Calculated properties

compound & symmetry & case & theory & remark & γ$_{surf}$ [J/m2] & experiment \\
\hline
LaAg$_{8}$Al$_{4}$ (110) surface & I4/mmm, tetragonal & - & r2SCAN meta-GGA & - & 1.15 & - \\
BaZrTe3 & Pnma & (101) surface & r2SCAN meta-GGA & - & 0.31 & - \\
LaOsGe$_{3}$ (100) surface & I4mm, tetragonal & 17.7 Å film & r2SCAN meta-GGA & - & 1.23 & - \\
Tl2PtCl6 & Fm-3m & (110) surface, ending in 2 Cl over Tl2PtCl2 & r2SCAN+rVV10 & - & 0.24 & - \\
Cs$_{3}$CoCl$_{5}$ (110) surface & I4/mcm, tetragonal & terminated by a half-occupied layer of Cs$_{2}$Cl$_{2}$, with Cs beneath & r2SCAN+U+rVV10 & - & 0.32 & - \\
Ho$_{2}$CdTe$_{4}$ (210) surface & Fd$\bar{3}$m, cubic & - & r2SCAN meta-GGA & - & 0.53 & - \\
Ba5Nb2O10 & Cmc21 & (110) surface, ending in half a plane of Ba4O2 over O & r2SCAN meta-GGA & - & 0.74 & - \\
Ba3TlN & C2/m & (110) surface & r2SCAN meta-GGA & - & 0.34 & - \\
Ti2C & R-3m & (0001) surface & r2SCAN meta-GGA & - & 1.97 & - \\
LiGe$_{3}$SbTe$_{5}$ (10$\bar{1}$7) surface & R3m, rhombohedral & - & r2SCAN+rVV10 & perhaps lowered by a distortion & 0.39 & - \\
V$_{2}$Pt$_{3}$Zn (110) surface & P4/mmm, tetragonal & 5.8 Å film & BLYP & doubtful: it includes the strain energy of another functional's geometry & 1.67 & - \\
LaAgSe2 & P21/c & (11-1) surface & r2SCAN meta-GGA & - & 0.49 & - \\
Tl$_{2}$ZnSnO$_{6}$ (111) surface & Ibca, orthorhombic & - & r2SCAN meta-GGA & - & 0.78 & - \\
Sm$_{5}$Ir$_{3}$ (211) surface & P4/ncc, tetragonal & - & r2SCAN meta-GGA & perhaps lowered by a distortion & 1.08 & - \\
Ag$_{2}$ZnIn$_{2}$S$_{5}$ (110) surface & Cm, monoclinic & - & r2SCAN+rVV10 & - & 0.65 & - \\
Ga2BP3N8 & R3 & (10-10) surface & r2SCAN meta-GGA & may be polar & 1.86 & - \\
InMoO$_{4}$ (111) surface & Cmmm, orthorhombic & O-terminated, with O and InMo beneath & r2SCAN+U & - & 1.16 & - \\
ordered Mg$_{0.5}$Zn$_{0.5}$Se (110) surface & Pna2$_{1}$, orthorhombic & - & r2SCAN+rVV10 & - & 0.53 & - \\
Ba$_{5}$Mg (110) surface & P4/mmm, tetragonal & 6.1 Å film & PET-MAD-S 1.6 (machine-learned potential) & - & 0.31 & - \\
Hf2WTiC4 & R3m & (11-20) surface, 6.3 Å film & HSE06 hybrid DFT & doubtful: it includes the strain energy of another functional's geometry & 3.40 & - \\
Ga3AsS3 & R3m & (01-12) surface & r2SCAN meta-GGA & may be polar & 0.64 & - \\
Rh$_{4}$ZnSi$_{2}$ (201) surface & P4/mmm, tetragonal & - & r2SCAN meta-GGA & - & 2.04 & - \\
ZrNbNiSi$_{2}$ (001) surface & C2/m, monoclinic & 8.2 Å film & optB88-vdW & doubtful: it includes the strain energy of another functional's geometry & 2.16 & - \\
Zr$_{8}$C$_{3}$N$_{2}$ (110) surface & C2/m, monoclinic & 16.7 Å film & DFT (PBEsol) & - & 2.26 & - \\
Fe2GeSi & P4/mmm & (001) surface, no spin & DFT (PBEsol) & - & 1.64 & - \\
w-boron nitride (10$\bar{1}$0) surface & - & BN-terminated, with BN beneath & r2SCAN meta-GGA & - & 2.16 & - \\
TiFe$_{5}$ (001) surface & Cmmm, orthorhombic & - & r2SCAN meta-GGA & - & 2.39 & - \\
Ta2Nb5 & R-3m & (0001) surface, 19.9 Å film & r2SCAN+SOC & - & 2.89 & - \\
Ta$_{3}$VP$_{4}$ (205) surface & Pmm2, orthorhombic & - & r2SCAN meta-GGA & perhaps lowered by a distortion & 2.44 & - \\
CsRhSe$_{2}$ (11$\bar{2}$0) surface & R3m, rhombohedral & 5.8 Å film & SCAN & doubtful: it includes the strain energy of another functional's geometry & 0.52 & - \\
α-silicon nitride (10$\bar{1}$2) surface & - & - & r2SCAN+rVV10 & - & 3.14 & Si3N4 (phase not stated): mean surface energy = 1.8 J/m² (clean powder) \\
beryllium diphosphide (BeP$_{2}$) & P2$_{1}$/c, monoclinic & (001)-oriented surface, 10.3 Å film & PBEsol+D3(BJ) & doubtful: it includes the strain energy of another functional's geometry & 1.53 & - \\